DFT results

TlIrCl6 [R-3, no. 148] / rev-vdW-DF2 / cell volume (hexagonal axes): 566.9 Å³ / number of formula units Z: 3 / volume per atom: 23.62 Å³
Sr2Au3Ga [Pmm2] / SCAN+rVV10 / unit cell volume (6 atoms): 146.4 Å³ / volume per atom: 24.40 Å³
Cs3Ni2F7 [I4/mmm] / r2SCAN+U / cell volume V (24 atoms): 406.1 Å³
GeSSe [I2_12_12_1, no. 24] / MACE-MPA-0 (machine-learned potential) / unit cell volume (Z = 4): 323.1 Å³ / volume per atom: 26.92 Å³
LaY2GaO6 [P2_1, no. 4] / r2SCAN / unit cell volume (20 atoms): 287.4 Å³
Ni2Pt7 [Fmmm, no. 69] / PBEsol / cell volume V (Z = 4): 508.3 Å³ / volume per atom: 14.12 Å³
CsCuBr3 [Pm-3m, no. 221] / r2SCAN / conventional cell volume: 141.8 Å³ / number of formula units Z: 1
Ga4B3Sb7 [R3, no. 146] / HSE06 / unit cell volume (hexagonal axes): 990.4 Å³ / number of formula units Z: 3
TaRuCoAl [P4mm, no. 99] / MACE-MPA-0 (machine-learned potential) / volume of the conventional unit cell: 55.97 Å³ / number of atoms in the cell: 4
In3C [P-3] / r2SCAN / unit cell volume: 1719 Å³ / number of formula units Z: 18
TiCrSb2 [P-3m1, no. 164] / SevenNet-l3i5 (machine-learned potential) / unit cell volume: 83.16 Å³ / number of atoms in the cell: 4
Ti2CoRh [P4/mmm, no. 123] / r2SCAN / cell volume: 56.20 Å³ / number of formula units Z: 1 / volume per atom: 14.05 Å³
Nb5W [Cmmm] / PBEsol / unit cell volume: 205.6 Å³ / number of formula units Z: 2
CsTa14W20Sb4 [P4/mmm] / r2SCAN / unit cell volume: 745.7 Å³ / number of formula units Z: 1 / volume per atom: 19.12 Å³
C15H10CdO6 [P2/c, no. 13] / r2SCAN+rVV10 / cell volume: 613.8 Å³ / number of atoms in the cell: 64 / volume per atom: 9.590 Å³
Cd4Zn2S3Te3 [P3m1, no. 156] / SOGGA / volume of the conventional unit cell: 323.3 Å³ / number of formula units Z: 1